Computed values

Cu1 La1 S3 Sn1 (Cmcm, no. 63) by DFT-r2SCAN → formation energy from the elements -1.19 eV/atom
Bi1 Mg3 Rh1 (Pm, no. 6) by DFT-r2SCAN → formation energy from the elements -0.25 eV/atom